With r2SCAN, we obtain for Y2O2(CO3) in Cmcm a highest phonon frequency of 1577 cm-1, a mean phonon frequency of 473 cm-1, a Debye temperature of the mean phonon frequency of 907 K, a widest phonon gap of 320 cm-1, a zero point energy of 87.9 meV/atom and an isochoric specific heat at 298 K of 0.511 J/(g K).

With r2SCAN, we obtain for AgBS$_{2}$ in I$\bar{4}$2d a highest phonon frequency of 688 cm-1, a highest longitudinal phonon frequency at gamma of 681 cm-1, a mean phonon frequency of 303 cm-1, a Debye temperature of the mean phonon frequency of 580 K, a widest phonon gap of 83 cm-1 and a zero point energy of 56.3 meV/atom.

With r²SCAN+rVV10, we obtain for Bi6WO12 in R-3 a highest phonon frequency of 818 cm-1, a mean phonon frequency of 273 cm-1, a Debye temperature of the mean phonon frequency of 523 K, a widest phonon gap of 125 cm-1, a zero point energy of 50.7 meV/atom and an isochoric specific heat at 298 K of 0.244 J/(g K).

With r²SCAN+rVV10, we obtain for CaYCuTeSe$_{2}$ in Cmcm a highest phonon frequency of 237 cm-1 and a highest longitudinal phonon frequency at gamma of 237 cm-1.